Simulation summary

Compound, Symmetry, Theory, Result
Y2Pd3AuSi4, P-4m2, r²SCAN, formation energy relative to the convex hull 45 meV atom⁻¹; cohesive energy 5.11 eV per atom; DOS at EF 0.34 per eV per atom; unrenormalised electronic heat capacity coefficient 7.9 mJ/(mol K²); density 7.70 g/cm^3; heat of formation with spin-orbit effects included -0.854 eV per atom
monoclinic Au₂SnTe, #11, r2SCAN+rVV10, formation energy relative to the convex hull 105 meV atom⁻¹; cohesive energy 3.44 eV per atom; DOS at EF 0.27 per eV per atom; unrenormalised electronic heat capacity coefficient 2.56 mJ/(mol K²); density 11.18 g/cm^3; heat of formation with spin-orbit effects included -0.026 eV per atom
trigonal MgRh₃In₂, #164, r²SCAN, formation energy relative to the convex hull 0.0 meV atom⁻¹; cohesive energy 4.41 eV per atom; DOS at EF 0.24 per eV per atom; unrenormalised electronic heat capacity coefficient 3.36 mJ/(mol K²); density 9.81 g/cm^3
orthorhombic Sr₆Pt₁₁Sn₁₂, #72, r²SCAN, formation energy relative to the convex hull 0.0 meV atom⁻¹; cohesive energy 4.73 eV per atom; DOS at EF 0.41 per eV per atom; unrenormalised electronic heat capacity coefficient 28.1 mJ/(mol K²); density 9.97 g/cm^3; heat of formation with spin-orbit effects included -0.830 eV per atom
rhombohedral Mg₆In₁₂Sn, #166, r²SCAN, formation energy relative to the convex hull 96 meV atom⁻¹; cohesive energy 2.24 eV per atom; DOS at EF 0.45 per eV per atom; unrenormalised electronic heat capacity coefficient 19.9 mJ/(mol K²); density 5.65 g/cm^3; heat of formation with spin-orbit effects included -0.017 eV per atom
tetragonal TiV₄Ru₅, #123, r²SCAN, formation energy relative to the convex hull 27 meV atom⁻¹; cohesive energy 5.89 eV per atom; DOS at EF 0.90 per eV per atom; unrenormalised electronic heat capacity coefficient 21.1 mJ/(mol K²); density 9.22 g/cm^3
cubic Cs₄KPu₃Cl₁₂, #229, r2SCAN+rVV10, formation energy relative to the convex hull 20 meV atom⁻¹; cohesive energy 3.92 eV per atom; DOS at EF 0.50 per eV per atom; unrenormalised electronic heat capacity coefficient 23.4 mJ/(mol K²); density 4.09 g/cm^3; heat of formation with spin-orbit effects included -2.335 eV per atom
rhombohedral UOBr, #166, r2SCAN+rVV10, formation energy relative to the convex hull 25 meV atom⁻¹; cohesive energy 6.14 eV per atom; DOS at EF 0.05 per eV per atom; unrenormalised electronic heat capacity coefficient 0.33 mJ/(mol K²); density 8.25 g/cm^3; heat of formation with spin-orbit effects included -2.671 eV per atom
LaMgPt2Ga2, P-3m1, r²SCAN, formation energy relative to the convex hull 0.0 meV atom⁻¹; cohesive energy 4.76 eV per atom; DOS at EF 0.58 per eV per atom; unrenormalised electronic heat capacity coefficient 8.16 mJ/(mol K²); density 9.77 g/cm^3; heat of formation with spin-orbit effects included -0.967 eV per atom
orthorhombic V₃Co₂Rh₃, #71, r²SCAN, formation energy relative to the convex hull 85 meV atom⁻¹; cohesive energy 5.22 eV per atom; DOS at EF 1.05 per eV per atom; unrenormalised electronic heat capacity coefficient 19.76 mJ/(mol K²); density 9.38 g/cm^3
cubic NbRuIrZn, #216, r²SCAN, formation energy relative to the convex hull 0.0 meV atom⁻¹; cohesive energy 5.84 eV per atom; DOS at EF 0.05 per eV per atom; unrenormalised electronic heat capacity coefficient 0.52 mJ/(mol K²); density 12.78 g/cm^3; heat of formation with spin-orbit effects included -0.500 eV per atom
orthorhombic Mg₂AgZn₃, #69, r²SCAN, formation energy relative to the convex hull 62 meV atom⁻¹; cohesive energy 1.90 eV per atom; DOS at EF 0.24 per eV per atom; unrenormalised electronic heat capacity coefficient 3.42 mJ/(mol K²); density 5.79 g/cm^3
tetragonal Y₂Pd₄ZnGa₃, #115, r²SCAN, formation energy relative to the convex hull 27 meV atom⁻¹; cohesive energy 4.27 eV per atom; DOS at EF 0.50 per eV per atom; unrenormalised electronic heat capacity coefficient 11.9 mJ/(mol K²); density 8.03 g/cm^3
cubic W₃Fe₃N, #227, r²SCAN, formation energy relative to the convex hull 92 meV atom⁻¹; cohesive energy 6.14 eV per atom; DOS at EF 0.75 per eV per atom; unrenormalised electronic heat capacity coefficient 12.32 mJ/(mol K²); density 14.13 g/cm^3; heat of formation with spin-orbit effects included -0.031 eV per atom
monoclinic Ba₆AsS₃Cl₂, #12, r2SCAN+rVV10, formation energy relative to the convex hull 0.0 meV atom⁻¹; cohesive energy 4.65 eV per atom; DOS at EF 0.23 per eV per atom; unrenormalised electronic heat capacity coefficient 6.6 mJ/(mol K²); density 4.44 g/cm^3
monoclinic Ta₂Ga₃Al, #12, r²SCAN, formation energy relative to the convex hull 120 meV atom⁻¹; cohesive energy 4.85 eV per atom; DOS at EF 0.29 per eV per atom; unrenormalised electronic heat capacity coefficient 4.08 mJ/(mol K²); density 9.71 g/cm^3; heat of formation with spin-orbit effects included -0.184 eV per atom
orthorhombic Ag₃Au₃Zn₂, #63, r²SCAN, formation energy relative to the convex hull 61 meV atom⁻¹; cohesive energy 2.81 eV per atom; DOS at EF 0.30 per eV per atom; unrenormalised electronic heat capacity coefficient 5.76 mJ/(mol K²); density 12.42 g/cm^3; heat of formation with spin-orbit effects included -0.090 eV per atom
tetragonal Ca₃Pd₁₂Bi, #123, r²SCAN, formation energy relative to the convex hull 38 meV atom⁻¹; cohesive energy 4.06 eV per atom; DOS at EF 0.58 per eV per atom; unrenormalised electronic heat capacity coefficient 21.9 mJ/(mol K²); density 9.74 g/cm^3; heat of formation with spin-orbit effects included -0.437 eV per atom
NbNiRhIr, Pmmm, r²SCAN, formation energy relative to the convex hull 27 meV atom⁻¹; cohesive energy 6.41 eV per atom; DOS at EF 0.38 per eV per atom; unrenormalised electronic heat capacity coefficient 3.60 mJ/(mol K²); density 13.33 g/cm^3; heat of formation with spin-orbit effects included -0.497 eV per atom
orthorhombic PdZn₃, #59, r²SCAN, formation energy relative to the convex hull 12 meV atom⁻¹; cohesive energy 2.49 eV per atom; DOS at EF 0.24 per eV per atom; unrenormalised electronic heat capacity coefficient 2.28 mJ/(mol K²); density 9.06 g/cm^3
LaCoCuGa2, P4/nmm, r²SCAN, formation energy relative to the convex hull 124 meV atom⁻¹; cohesive energy 4.01 eV per atom; DOS at EF 0.47 per eV per atom; unrenormalised electronic heat capacity coefficient 5.60 mJ/(mol K²); density 7.40 g/cm^3
hexagonal Zr₄NiC₃, #194, r²SCAN, formation energy relative to the convex hull 94 meV atom⁻¹; cohesive energy 7.07 eV per atom; DOS at EF 0.22 per eV per atom; unrenormalised electronic heat capacity coefficient 4.16 mJ/(mol K²); density 6.72 g/cm^3
orthorhombic Zr₃CAs, #63, r²SCAN, formation energy relative to the convex hull 0.0 meV atom⁻¹; cohesive energy 6.61 eV per atom; DOS at EF 0.39 per eV per atom; unrenormalised electronic heat capacity coefficient 4.65 mJ/(mol K²); density 6.93 g/cm^3
tetragonal NiPt₄, #87, r²SCAN, formation energy relative to the convex hull 33 meV atom⁻¹; cohesive energy 5.53 eV per atom; DOS at EF 1.19 per eV per atom; unrenormalised electronic heat capacity coefficient 14.00 mJ/(mol K²); density 19.16 g/cm^3; heat of formation with spin-orbit effects included -0.045 eV per atom
cubic Ti₄Mn₂N, #227, r²SCAN, formation energy relative to the convex hull 34 meV atom⁻¹; cohesive energy 4.94 eV per atom; DOS at EF 0.63 per eV per atom; unrenormalised electronic heat capacity coefficient 10.50 mJ/(mol K²); density 5.52 g/cm^3
cubic La₃Rh₃Bi₄, #220, r2SCAN+rVV10, formation energy relative to the convex hull 22 meV atom⁻¹; cohesive energy 4.85 eV per atom; DOS at EF 0.73 per eV per atom; unrenormalised electronic heat capacity coefficient 17.2 mJ/(mol K²); density 10.13 g/cm^3; heat of formation with spin-orbit effects included -0.799 eV per atom
monoclinic MgTi₆S₁₂, #12, r²SCAN, formation energy relative to the convex hull 1 meV atom⁻¹; cohesive energy 4.99 eV per atom; DOS at EF 0.48 per eV per atom; unrenormalised electronic heat capacity coefficient 21.3 mJ/(mol K²); density 3.11 g/cm^3
tetragonal Pd₅ZnSe, #123, r²SCAN, formation energy relative to the convex hull 0.0 meV atom⁻¹; cohesive energy 3.84 eV per atom; DOS at EF 0.26 per eV per atom; unrenormalised electronic heat capacity coefficient 4.27 mJ/(mol K²); density 10.26 g/cm^3
tetragonal Cs₂RbCr₂Cl₇, #139, r2SCAN+U+rVV10, formation energy relative to the convex hull 20 meV atom⁻¹; DOS at EF 0.21 per eV per atom; unrenormalised electronic heat capacity coefficient 6.0 mJ/(mol K²); density 3.51 g/cm^3
monoclinic Rb₄CuSb₂Cl₁₂, #12, r2SCAN+rVV10, formation energy relative to the convex hull 0.0 meV atom⁻¹; cohesive energy 3.12 eV per atom; DOS at EF 0.12 per eV per atom; unrenormalised electronic heat capacity coefficient 5.1 mJ/(mol K²); density 3.35 g/cm^3; heat of formation with spin-orbit effects included -1.602 eV per atom
orthorhombic Mg₃NiRh₂, #65, r²SCAN, formation energy relative to the convex hull 15 meV atom⁻¹; cohesive energy 3.81 eV per atom; DOS at EF 0.41 per eV per atom; unrenormalised electronic heat capacity coefficient 5.82 mJ/(mol K²); density 6.47 g/cm^3
YPtAg, Cmcm, r²SCAN, formation energy relative to the convex hull 20 meV atom⁻¹; cohesive energy 5.10 eV per atom; DOS at EF 0.39 per eV per atom; unrenormalised electronic heat capacity coefficient 2.73 mJ/(mol K²); density 10.63 g/cm^3; heat of formation with spin-orbit effects included -0.855 eV per atom